First-principles data

* SrHgSi [P6_3/mmc, no. 194]: r2SCAN conventional cell volume 157.3 Å³, number of atoms in the cell 6
* Ga4N2PSb [Amm2, no. 38]: r2SCAN conventional cell volume (16 atoms) 275.4 Å³
* Mo4SiB2 [Cmmm, no. 65]: r2SCAN conventional cell volume 168.8 Å³, number of atoms in the cell 14
* LaRu2SiAs [I4mm, no. 107]: PBEsol conventional cell volume (Z = 2) 176.9 Å³
* Na5NpO4 [C2/m]: r2SCAN conventional cell volume 338.4 Å³, number of atoms in the cell 20
* Ga2PSb [Cm]: HSEsol conventional cell volume 568.1 Å³, number of formula units Z 6
* Zr2PtSi2 [P4/mbm]: PBEsol conventional cell volume 165.1 Å³, number of formula units Z 2
* RbKZnSe [F-43m, no. 216]: PBEsol conventional cell volume (Z = 4) 502.9 Å³
* Mn2CrCl6 [Pnnm]: r2SCAN+U conventional cell volume 408.6 Å³, number of formula units Z 2
* TaAlCu4 [F-43m, no. 216]: r2SCAN+rVV10 conventional cell volume 310.7 Å³, number of atoms in the cell 24, volume per atom 12.95 Å³
* Ru3B [Cmcm, no. 63]: PBEsol conventional cell volume (Z = 4) 183.9 Å³
* NaCl-type yttrium monoselenide: PET-MAD-S 1.6 (machine-learned potential) conventional cell volume 191.2 Å³, number of atoms in the cell 8
* zinc-blende vanadium nitride: PBE (remark: not the ground state) conventional cell volume (Z = 4) 87.96 Å³
* SiSn [F-43m, no. 216]: SCAN conventional cell volume 216.1 Å³, number of formula units Z 4
* KSH [P21/m]: r2SCANh conventional cell volume (Z = 2) 138.7 Å³, volume per atom 23.12 Å³
* NaO4I [I4_1/a, no. 88]: CHGNet 0.3.0 (machine-learned potential) conventional cell volume (Z = 4) 345.0 Å³
* InAlSeS [Cm, no. 8]: PBEsol conventional cell volume 424.5 Å³, number of atoms in the cell 16
* Sr2CoPoO6 [P21/c]: r2SCAN+U conventional cell volume 268.0 Å³, number of formula units Z 2
* Gd [R-3m]: r2SCAN conventional cell volume (hexagonal axes, 9 atoms) 308.7 Å³, volume per atom 34.30 Å³
* Ta4WCr3N4 [Amm2, no. 38]: PBEsol conventional cell volume (24 atoms) 269.1 Å³
* Ta3NbCr2 [P4/mmm, no. 123]: r2SCAN conventional cell volume 94.76 Å³, number of formula units Z 1, volume per atom 15.79 Å³
* Zn3Al2S6 [R3, no. 146]: r2SCAN conventional cell volume (hexagonal axes, Z = 3) 683.4 Å³, volume per atom 20.71 Å³
* GeBiSbS4 [I-4m2, no. 119]: PBEsol conventional cell volume (14 atoms) 323.8 Å³, volume per atom 23.13 Å³
* SrAlSn [P6_3/mmc, no. 194]: PET-MAD-S 1.6 (machine-learned potential) conventional cell volume (Z = 4) 348.0 Å³